Simulation summary

At the r2SCAN+rVV10 level, P-6m2 NbN(10-10) on I-42d CuBSe2(110) shows a closest atomic contact across the interface of 1.43 angstrom and a dipole potential step across the interface of 0.50 eV.
According to r2SCAN, orthorhombic Cu4Au3Zn4 (space group Immm) has an imaginary dielectric function ε2 (interband only) at 3 eV of 8.4 and an imaginary dielectric function ε2 (interband only) at 5 eV of 5.4.
According to r2SCAN, rhombohedral Ca2Pd3Sn2 (space group R3m) has a dNN(Pd–Sn) of 2.78 angstrom and a dNN(Ca–Pd) of 2.83 angstrom.
According to r2SCAN, rhombohedral Ba6RhCuAu2 (space group R3) has a Ba 5p electron count per atom (filled states) of 6.0, a mean energy of the filled barium 5p states measured from the Fermi level of -14.20 eV, a Rh 4d electron count per atom (filled states) of 9.1, a mean energy of the filled rhodium 4d states measured from the Fermi level of -1.72 eV, a Cu 3d electron count per atom (filled states) of 9.9 and a mean energy of the filled copper 3d states measured from the Fermi level of -2.71 eV.
At the SCAN level, trigonal PbGe5Si2 (space group P3m1) (remark: doubtful: it includes the strain energy of another functional's geometry) shows a formation energy per atom of 0.12 eV atom⁻¹.
According to r2SCAN, tetragonal YTaGa (space group P4/nmm) (in the unit cell of ScTaGa) has a ρ(300 K) of 28.7 uOhm cm.
At the r2SCAN+rVV10 level, orthorhombic SiAs2 (silicon diarsenide) (space group Pnma) shows an effective hole mass along the crystallographic c axis of 0.17 m_e, a hole eff. mass (b direction) of 0.85 m_e and an a-axis hole mass mh,a of 4.3 m_e.
At the r2SCAN level, monoclinic LiUO2(BO3) (space group P2_1/c) (for T = 600 K) shows a percentage ratio of third-order to harmonic forces under classical thermal sampling of 22, a percent of heat-carrying phonon scattering due to four-phonon processes of 25 and a percent of lattice heat conduction due to interband phonon tunneling of 28.
At the HSE06 level, trigonal ScPaGeO6 (space group P-31c) shows a calculated band gap Eg of 4.71 eV.
At the r2SCAN level, cubic NbFeCoGa (space group F-43m) shows a density of 8.73 g cm⁻³, an energy relative to the most stable decomposition products of 86 meV/atom, an E_coh of 4.90 eV atom⁻¹ and a DOS at the Fermi level of 0.32 per eV per atom.
At the r2SCAN level, PbGe2 (space group Imm2) shows a lowest zone-center optical phonon frequency (negative if imaginary) of 36.74 1/cm.
According to HSE06 with spin–orbit coupling, valence-band holes in monoclinic ordered AgTe0.5S1.5 (space group Cc) has a Seebeck coefficient (1e+18 cm⁻³ doping, 900 K) of 774 μV/K, a Seebeck coefficient (1e+19 cm⁻³ doping, 900 K) of 575 μV/K, a Seebeck coefficient (1e+20 cm⁻³ doping, 900 K) of 378 μV/K and a Seebeck coefficient (1e+21 cm⁻³ doping, 900 K) of 192 μV/K.
According to r2SCAN+rVV10, LiSn(NH2)3 (space group P21/c) has a modulus of rigidity of 6.2 GPa, a Young's modulus of 16.2 GPa, a Poisson ratio (ν) of 0.30, a density of 2.49 g cm⁻³, a bulk modulus B of 12.5 GPa and a universal anisotropic index of 2.0.
According to r2SCAN, a self-trapped electron polaron in rhombohedral MgAl2TiO6 (space group R3) has an EST of 0.86 eV, an energy level below the conduction band minimum of 1.87 eV, a lattice deformation energy of 1.01 eV and a hopping barrier of 0.30 eV.
At the PET-OMat-S (machine-learned potential) level, Fe8Ga (space group I4/mmm) shows a lowest zone-center optical phonon frequency (negative if imaginary) of 109.7 1/cm.
At the r2SCAN level, Fr3PbHg2F9 (space group P-3m1) shows an in-plane (ab) electron effective mass of 0.48 m_e and a c-axis electron effective mass of 0.44 m_e.